{"formula": "triclinic GdPSeS3", "sg": "P-1", "xc": "r2SCAN+rVV10", "me* at 13° from b [m_e]": 0.68, "effective electron mass at 22° to the a* axis [m_e]": 1.2, "electron effective mass at 19° from the c axis [m_e]": 5.5}
{"formula": "V3Al", "sg": "P4/mmm", "case": "Fe substituting for V (9-fold site), 1 in 24", "xc": "r2SCAN+rVV10", "remark": "doubtful", "ΔE_sub [eV]": -0.90}
{"formula": "GaVO4", "sg": "C2/m", "case": "O vacancy, site 4i at 0.14 0 1.0", "xc": "r2SCAN with HSE06 band edges", "zero-phonon line (ZPL) for hole capture at q = +1 [eV]": 2.50, "lattice reorganization energy λ (h⁺ capture, initial q = +1) [eV]": 0.65, "mean phonon energy Eph for capture of a hole by the +1 charge state [meV]": 87, "S (Huang–Rhys, lower bound) for h⁺ capture at q = +1": 7.5, "classical barrier ΔEb for non-radiative hole capture in the +1 charge state [eV]": 1.32, "emission maximum assuming radiative hole capture by a center of charge +1 [eV]": 1.85}
{"formula": "Ti4Pd", "sg": "I4/mmm", "xc": "r2SCAN", "shear modulus [GPa]": 43.1, "Young modulus [GPa]": 116, "Poisson's ratio ν": 0.35, "crystal density [g/cm3]": 5.98, "bulk modulus [GPa]": 126, "universal anisotropic index": 0.60}
{"formula": "Li2MgHgF6", "sg": "R3", "xc": "G0W0+BSE", "Eb^exc of the direct-exciton ground state [eV]": 1.798, "excitation energy of the lowest-lying bright excitonic state [eV]": 4.260, "n(589 nm) with excitonic effects": 1.542}
{"formula": "hexagonal YCuAl", "sg": "P-62m", "xc": "r2SCAN", "incompressibility [GPa]": 88}
{"formula": "Fm-3m Al(111) on Pnma BaCu2Se2(001)", "xc": "r2SCAN+rVV10", "remark": "this method failed a lab check: work of separation", "interfacial work of separation [J/m2]": 1.56}
{"formula": "tetragonal BaInAlTe4", "sg": "P4/nbm", "xc": "PBEsol", "me* [m_e]": 0.22}
{"formula": "W (110)–orthorhombic perovskite-structured LaGaO3 (120) interface", "xc": "r2SCAN+rVV10 with HSE06 band edges", "remark": "the interface didn't stay intact", "Schottky barrier Φn [eV]": 1.83}
{"formula": "Sr3(AsO4)2", "sg": "R-3m", "case": "(0001) surface, ending in Sr over 3 O, from the bulk band edges", "xc": "r2SCAN", "surface ionization energy [eV]": 4.92}
{"formula": "triclinic Au3Cu3P2S8", "sg": "P1", "xc": "r2SCAN", "cell volume per atom [Å³/atom]": 19.8}
{"formula": "rhombohedral YBi2SbTe6", "sg": "R-3m", "xc": "r2SCAN+rVV10", "formation energy [eV per atom]": -0.57}
{"formula": "tetragonal Ti5Ir4Zn", "sg": "P4/mmm", "xc": "r2SCAN", "electric field gradient Vzz at Zn [×10²¹ V/m²]": 0.96, "quadrupole asymmetry parameter for zinc": 0.00, "absolute value of eQV_zz/h at the zinc nucleus [MHz]": 2.84, "highest zero-field quadrupole resonance frequency of the Zn nuclei [MHz]": 0.853}
{"formula": "C16H12CuN4O4", "sg": "C2/c", "xc": "r2SCAN+rVV10", "electric field gradient Vzz at Cu [×10²¹ V/m²]": -15.3, "quadrupole asymmetry parameter for copper": 0.02, "absolute value of eQV_zz/h at the copper nucleus [MHz]": 81.3, "highest zero-field quadrupole resonance frequency of the Cu nuclei [MHz]": 40.7}
{"formula": "rhombohedral RbLaS2", "sg": "R-3m", "case": "holes", "xc": "r2SCAN + SOC", "Seebeck coefficient α for a doping density of 1e+18/cm³ at 300 K [uV/K]": 620, "Seebeck coefficient α for a doping density of 1e+19/cm³ at 300 K [uV/K]": 425, "Seebeck coefficient α for a doping density of 1e+20/cm³ at 300 K [uV/K]": 257, "Seebeck coefficient α for a doping density of 1e+21/cm³ at 300 K [uV/K]": 145}
{"formula": "hexagonal Y3CuGeSe7", "sg": "P63", "xc": "r2SCAN", "energy separation ΔE to the next valence band [eV]": 0.00}
{"formula": "orthorhombic C14H16CuN6S2", "sg": "Cmc21", "xc": "r2SCAN+rVV10 shifted to the HSE06 gap", "n∞": 1.77, "ε∞": 3.15, "n(589 nm)": 1.82, "birefringence Δn at long wavelengths": 0.114, "Δn(589 nm)": 0.131, "Abbe no.": 22}
{"formula": "orthorhombic CuAsSe", "sg": "Pbcn", "case": "neutral point defect Va_Cu, site 8d at 0.17 0.48 0.31, Cu-rich", "xc": "r2SCAN", "defect formation energy [eV]": -0.11}
{"formula": "Mn3O4", "sg": "I41/a", "xc": "r2SCAN+U and HSE06", "static relative permittivity": 11.3}
{"formula": "tetragonal TiNb3", "sg": "P4/mmm", "xc": "r2SCAN", "magnetization M [μB/atom]": 0.00}
{"formula": "diamond cubic Si", "sg": "Fd-3m", "case": "Ga on Si's site next to interstitial C", "xc": "HSE06", "remark": "the host may rearrange around Ga_Si–C_i(+1)", "pairing energy ((Ga_Si–C_i)^{+1} from Ga_Si^{-1} + C_i^{+1} + h⁺, energy cost of separating the pair) [eV]": 1.23}
{"formula": "tetragonal elemental tantalum", "sg": "P42/mnm", "xc": "r2SCAN", "average linear CTE at 100 K [ppm/K]": 4.2, "average linear CTE at 200 K [ppm/K]": 5.1, "average linear CTE at 300 K [ppm/K]": 5.3, "average linear CTE at 400 K [ppm/K]": 5.4, "average linear CTE at 500 K [ppm/K]": 5.5, "average linear CTE at 700 K [ppm/K]": 5.5, "experimental value": "Ta (bcc, Im-3m): linear thermal expansion coefficient 6.6 10⁻⁶/K"}
{"formula": "rhombohedral BaNi2(PO4)2", "sg": "R-3", "case": "(01-15)-oriented surface, outermost layer O, subsurface O", "xc": "r2SCAN+U", "calculated electronic band gap of the surface [eV]": 2.59}
{"formula": "orthorhombic ordered RhMo0.5W0.5O5", "sg": "Pmm2", "xc": "PBEsol+DMFT", "largest persistent d-electron local moment in the paramagnet [Bohr magnetons]": 0.156, "largest unscreened (instantaneous) d-shell local moment [Bohr magnetons]": 1.532, "m*/m_band": 1.126}
{"formula": "triclinic Sn2As5", "sg": "P-1", "xc": "r2SCAN", "cell volume per atom [Å³/atom]": 24.8}
{"formula": "tetragonal Sr5Bi3F", "sg": "I4/mcm", "case": "holes", "xc": "r2SCAN + SOC", "remark": "The undoped crystal's own electrons and holes change the coefficient by 10 μV/K or more up to 10¹⁸ per cm³ at 300 K, up to 10¹⁹ at 600 K and up to 10¹⁹ at 900 K, and the second set's often at heavier doping and lower temperature too. Those values hang on the gap, and on giving electrons and holes the same relaxation time. r2SCAN usually makes a gap too narrow. HSE06 gives these bands a gap of 0.01 eV", "maximum S²σ/τ at 300 K [×10¹⁰ W/(m K² s)]": 2.4, "maximum S²σ/τ at 600 K [×10¹⁰ W/(m K² s)]": 7.0, "maximum S²σ/τ at 900 K [×10¹⁰ W/(m K² s)]": 12}
{"formula": "amorphous H45Si23C20N12 at 2.368 g/cm³", "xc": "r2SCAN+rVV10", "remark": "a learned potential made the glass", "Young modulus [GPa]": 153, "average distance between bonded atoms [Å]": 1.806, "formation energy [eV per atom]": -0.198, "p [GPa]": 11}
{"formula": "tetragonal Ti2Pt2GaSb", "sg": "I-42d", "case": "(0 0 1)-oriented surface, outermost layer Ti2GaSb, subsurface 2 Pt, from the bulk band edges", "xc": "r2SCAN", "surface electron affinity [eV]": 3.53}
{"formula": "rhombohedral YI3 (0001)/orthorhombic SiS2 (010) heterostructure", "xc": "r2SCAN+rVV10 with HSE06 band edges", "valence band offset of the film with respect to the substrate [eV]": 0.130, "conduction band offset of the film with respect to the substrate [eV]": -0.366}
{"formula": "monoclinic CoNiPd2", "sg": "P2/m", "xc": "PBEsol+DMFT at 600 K with a fixed double counting", "relative DMFT spectral weight of the magnetic ions at the poorer gap edge (taken as 0 for no gap or a gap set by a wide band) [%]": 0.00, "mean long-time local moment on cobalt in dynamical mean-field theory [Bohr magnetons]": 1.58}
{"formula": "trigonal MnFe4Co", "sg": "P3m1", "xc": "PBEsol", "DOS near EF (about ±0.2 eV) [states/eV per atom]": 1.263, "isotropic shear modulus μ (Hill approximation) [GPa]": 187.7, "polycrystalline Young's modulus (Hill) [GPa]": 470.4, "c11 [GPa]": 577.0, "c12 [GPa]": 201.1, "c13 [GPa]": 163.9}
{"formula": "trigonal BaSr2MgSi2O8", "sg": "P-3m1", "case": "at 600 K", "xc": "r2SCAN", "cubic anharmonic force as a percentage of the harmonic force at classical thermal displacements": 20, "Γ_4ph as a percentage of Γ_total for heat-carrying phonons": 34, "tunnelling contribution as a percentage of thermal conductivity": 38}